Simulation summary

- BaSrPCl (P4/mmm): DFT-PBEsol volume of the conventional unit cell (Z = 1) 121.1 Å³, volume per atom 30.28 Å³
- YAg3 intermetallic (Fm-3m, cubic): WC volume of the conventional unit cell (16 atoms) 314.2 Å³